Simulation summary

- Cmcm ScSi(010) on I-42d CuAlSe2(110): r²SCAN+rVV10 with HSE06 band edges (remark: this method failed a lab check: a barrier's change between two metals on one substrate) n-type SBH 1.05 eV, p-type SBH 1.26 eV
- Zn(0001) deposited on MgWO4(−111): r²SCAN+rVV10 with HSE06 band edges n-type SBH 0.46 eV
- Zr(0001) [P6_3/mmc] on Ge(100) [Fd-3m]: r²SCAN+rVV10 with HSE06 band edges (remark: this method failed a lab check: a barrier's change between two metals on one substrate) n-type SBH 0.558 eV, p-type SBH 0.113 eV
- ScRh3(110) [Pm-3m] on Mg2Si(111) [Fm-3m]: r²SCAN+rVV10 with HSE06 band edges (remark: this method failed a lab check: a barrier's change between two metals on one substrate) n-type SBH 0.19 eV, p-type SBH 0.35 eV
- TiSi2(111) [Fddd] on NiO(100) [Fm-3m]: r²SCAN+rVV10 with HSE06 band edges (remark: this method failed a lab check: a barrier's change between two metals on one substrate) n-type SBH 2.34 eV, p-type SBH 2.29 eV
- Si(111) covered by Nb5Si3, with segregated B: r²SCAN with HSE06 band edges (remark: this method failed its lab check) n-type SBH 0.32 eV, p-type SBH 0.80 eV
- ZnTe(001) covered by ScGa: r²SCAN with HSE06 band edges (remark: this method failed its lab check) n-type SBH 1.04 eV, p-type SBH 0.92 eV
- ThSe(100) [Fm-3m] on SnS(100) [Pnma]: r²SCAN+rVV10 with HSE06 band edges (remark: this method failed a lab check: a barrier's change between two metals on one substrate) n-type SBH -0.0791 eV, p-type SBH 1.31 eV
- HoTe(100) [Fm-3m] on NaBr(100) [Fm-3m], fit 2: r²SCAN+rVV10 with HSE06 band edges (remark: this method failed a lab check: a barrier's change between two metals on one substrate; 4f levels left out) n-type SBH 1.89 eV, p-type SBH 3.44 eV
- LaCuO3(01-12) [R-3c] on CaSnO3(10-14) [R-3]: r²SCAN+rVV10 with HSE06 band edges (remark: this method failed a lab check: a barrier's change between two metals on one substrate) n-type SBH 2.35 eV, p-type SBH 2.45 eV
- Cd(0001) deposited on MgO(001): r²SCAN+rVV10 with HSE06 band edges n-type SBH 3.59 eV
- In(101) on Y2Si2O7(110) (thortveitite structure): r²SCAN+rVV10 with HSE06 band edges n-type SBH 2.31 eV
- Pt(111)/1L HfS2 junction: r²SCAN+rVV10 with HSE06 band edges (remark: the sheet didn't stay whole; this method failed a lab check: a barrier's change between two contacts, against spectra) n-type SBH 0.911 eV, p-type SBH 1.14 eV
- monolayer ZrSe3 on Sn(100): r²SCAN+rVV10 with HSE06 band edges (remark: the sheet didn't stay whole; this method failed a lab check: a barrier's change between two contacts, against spectra) n-type SBH 0.528 eV, p-type SBH 0.696 eV
- Cd(0001) deposited on HfSiO4(100): r²SCAN+rVV10 with HSE06 band edges n-type SBH 2.06 eV
- Pd(110)/1L h-BN junction: r²SCAN+rVV10 with HSE06 band edges n-type SBH 2.639 eV, p-type SBH 2.981 eV
- Ge(110) covered by Ni2In3: r²SCAN with HSE06 band edges (remark: this method failed its lab check) n-type SBH 0.68 eV, p-type SBH -0.03 eV
- SiGe(110) covered by VSi2: r²SCAN with HSE06 band edges n-type SBH 0.728 eV, p-type SBH 0.306 eV
- Ga2AsP(110) covered by ScIn3: r²SCAN with HSE06 band edges (remark: this method failed its lab check) n-type SBH 1.00 eV, p-type SBH 0.81 eV
- VB on 3C-SiC(001): r²SCAN with HSE06 band edges (remark: this method failed its lab check) n-type SBH 0.09 eV, p-type SBH 2.13 eV
- Ta(100) [Im-3m] on MgTe2(100) [Pa-3]: r²SCAN+rVV10 with HSE06 band edges (remark: this method failed a lab check: a barrier's change between two metals on one substrate) n-type SBH 0.95 eV, p-type SBH 0.80 eV
- Si(110) covered by ScB2: r²SCAN with HSE06 band edges (remark: this method failed its lab check) n-type SBH 0.50 eV, p-type SBH 0.61 eV
- InAlP2(001) covered by NbPtSi: r²SCAN with HSE06 band edges (remark: this method failed its lab check) n-type SBH 1.29 eV, p-type SBH 0.94 eV
- Au(100) [Fm-3m] on Ag2BaGeS4(001) [I-42m]: r²SCAN+rVV10 with HSE06 band edges (remark: this method failed a lab check: a barrier's change between two metals on one substrate) n-type SBH 0.558 eV, p-type SBH 1.07 eV